Simulation summary

formula	symmetry	case	functional	remark	result
L21 ScCu₂Al(110)	-	-	DFT (r2SCAN)	-	surface energy 1.60 J m-2
LiCaYS₃	No. 12	-	DFT (r2SCAN)	-	splitting of the top two valence bands 0.10 eV
α-quartz SiO₂	No. 154	C–Mg defect pair (C_Si–Mg_Si)	DFT (r2SCAN)	C_Si–Mg_Si can rearrange into a lower defect	binding energy for (C_Si-Mg_Si)⁻ from C_Si⁰ + Mg_Si⁻ (energy cost of separating the pair) 0.94 eV; binding energy for (C_Si-Mg_Si)²⁻ from C_Si⁰ + Mg_Si²⁻ (energy cost of separating the pair) 0.90 eV
BaBe2(PO4)2	P-3m1	-	DFT (r2SCAN)	-	barium 5p occupation number per atom 5.9; mean energy of the filled barium 5p states measured from the valence band edge -10.54 eV; phosphorus 3p occupation number per atom 1.1; mean energy of the filled phosphorus 3p states measured from the valence band edge -5.25 eV; oxygen 2p occupation number per atom 5.1; mean energy of the filled oxygen 2p states measured from the valence band edge -2.84 eV
Cu₂MgSiS₄(010)/monoclinic BiVO₄(110) heterointerface	-	-	r2SCAN+rVV10 with HSE06 band edges	-	valence band offset of the film with respect to the substrate 1.20 eV; conduction band offset of the film with respect to the substrate 1.17 eV
SrYSe₂F(100)	No. 129	6.1 Å thick	hybrid DFT (HSE06)	doubtful: it includes the strain energy of another functional's geometry	surface energy 0.81 J m-2
LaIrCN	No. 129	-	DFT (r2SCAN)	-	formation enthalpy -0.61 eV/atom
AlNbCl₈	No. 63	-	r2SCAN+rVV10	-	minimum aluminum–chlorine bond distance d_min 2.10 Å; minimum niobium–chlorine bond distance d_min 2.24 Å
FrNiCoF₆	No. 74	-	r2SCAN+U	-	spontaneous magnetization 0.17 T
LiMoO₂(AsO₄)	No. 33	-	DFT (r2SCAN)	-	density of states effective mass for electrons 9.0 m₀; conduction band effective density of states Nc at 300 K 6.7e+20 cm⁻³; energy offset of the second conduction band from the first 0.00 eV; effective mass (holes) 4.4 m₀; density of states effective mass of holes 4.5 m₀; effective density of states in the valence band at 300 K 2.4e+20 cm⁻³
Cd₂Zn₄STeSe₄	No. 8	-	DFT (PBEsol)	-	mh* (harmonic average over directions) 0.204 m₀; ΔE_mix vs. Cm Cd₂Zn₄STe₅ and Cm Cd₂Zn₄SSe₅ 10.37 meV atom⁻¹
MgGeTeO₆	No. 163	neutral missing Te atom (v_Te), Te-rich growth conditions	DFT (r2SCAN)	-	net magnetic moment change Δμ 0.0 μ_B
Pb₄I₃Br₅	No. 156	-	r2SCAN+rVV10	-	minimum lead–bromine bond distance d_min 3.04 Å; minimum lead–iodine bond distance d_min 3.22 Å
MoPd₂Au₂	No. 164	-	DFT (r2SCAN)	-	unscreened Drude plasma energy 6.76 eV; minimum unscreened ħω_p over polarizations 4.74 eV; lowest plasmon energy ħω_pl 21.99 eV; plasmonic figure of merit −ε′/ε″ at 633 nm 0.43; solar absorptance αs (opaque) 30 %; light transmittance τv of a 10 nm layer 21 %
MgNiCo₅O₁₂	No. 1	-	r2SCAN+U+rVV10	-	C11 358 GPa; C12 103 GPa; C13 30.1 GPa; C22 361 GPa; C23 30.3 GPa; C33 84.8 GPa
BaCr₁₀O₁₅	No. 64	-	r2SCAN+U shifted to the HSE06 gap	-	computed absorption edge offset above Eg 0.07 eV; threshold energy for direct absorption of 10 per micrometer 1.10 eV; direct-transition absorption coefficient α(589 nm) 7.2 per μm; photovoltaic efficiency limit of a 0.5 μm film from direct optical transitions 27.2 %